tetragonal CrAlGeO6 (P42nm) by r²SCAN+U → rms displacement at 298 K (O, c) 0.058 Å, rms displacement at 298 K (O, perpendicular to c) 0.065 Å
monoclinic Cs2Ge2S5 (C2/c) by r²SCAN+rVV10 → rms displacement at 298 K (S, a) 0.164 Å, rms displacement at 298 K (S, b) 0.161 Å, rms displacement at 298 K (S, c) 0.164 Å
monoclinic Cu3PSe3S (Cm) by r²SCAN → rms displacement at 298 K (Cu, a) 0.131 Å, rms displacement at 298 K (Cu, b) 0.126 Å, rms displacement at 298 K (Cu, c) 0.126 Å, rms displacement at 298 K (P, a) 0.087 Å, rms displacement at 298 K (P, b) 0.085 Å, rms displacement at 298 K (P, c) 0.086 Å
triclinic CuCo2As2O8 (P-1) by r²SCAN+U → rms displacement at 298 K (Cu, a) 0.071 Å, rms displacement at 298 K (Cu, b) 0.083 Å, rms displacement at 298 K (Cu, c) 0.103 Å, rms displacement at 298 K (Co, a) 0.092 Å, rms displacement at 298 K (Co, b) 0.089 Å, rms displacement at 298 K (Co, c) 0.085 Å
tetragonal GaInAg2Te4 (I-42m) by r²SCAN+rVV10 → rms displacement at 298 K (Te, c) 0.126 Å, rms displacement at 298 K (Te, perpendicular to c) 0.138 Å
orthorhombic Al2NiSc (Cmcm) by r²SCAN → rms displacement at 298 K (Al, a) 0.075 Å, rms displacement at 298 K (Al, b) 0.082 Å, rms displacement at 298 K (Al, c) 0.070 Å
orthorhombic PbCa2O4 (Pbam) by r²SCAN → rms displacement at 298 K (Ca, a) 0.072 Å, rms displacement at 298 K (Ca, b) 0.089 Å, rms displacement at 298 K (Ca, c) 0.074 Å, rms displacement at 298 K (Pb, a) 0.071 Å, rms displacement at 298 K (Pb, b) 0.064 Å, rms displacement at 298 K (Pb, c) 0.060 Å
α-Rb2Te by r²SCAN+rVV10 → rms displacement at 298 K (Rb, a) 0.209 Å, rms displacement at 298 K (Rb, b) 0.195 Å, rms displacement at 298 K (Rb, c) 0.186 Å, rms displacement at 298 K (Te, a) 0.193 Å, rms displacement at 298 K (Te, b) 0.172 Å, rms displacement at 298 K (Te, c) 0.167 Å
trigonal Ga2Mg2Te2S3 (P-3m1) by r²SCAN+rVV10 → rms displacement at 298 K (Mg, c) 0.120 Å, rms displacement at 298 K (Mg, perpendicular to c) 0.124 Å, rms displacement at 298 K (Ga, c) 0.117 Å, rms displacement at 298 K (Ga, perpendicular to c) 0.111 Å, rms displacement at 298 K (Te, c) 0.119 Å, rms displacement at 298 K (Te, perpendicular to c) 0.105 Å